CaPtMnSi2 (I-4m2) | DFT-LDA (remark: doubtful) | volume of the unit cell: 158.0 Å³ | number of atoms in the cell: 10 | volume per atom: 15.80 Å³
PbSi2N4 (I-42d) | RPBE | volume of the unit cell: 345.5 Å³ | number of atoms in the cell: 28 | volume per atom: 12.34 Å³
NiPtTe2 (R3m) | r2SCAN meta-GGA | volume of the unit cell (hexagonal axes, Z = 3): 264.4 Å³
InGa3P2Sb2 (Fmm2) | PET-MAD-S 1.6 (machine-learned potential) | volume of the unit cell: 821.5 Å³ | number of formula units Z: 4 | volume per atom: 25.67 Å³